rhombohedral indium selenide In3Se2 (R-3m, no. 166), (10-11) surface, 7.0 Å thick film by HSE -> theoretical band gap 0.00 eV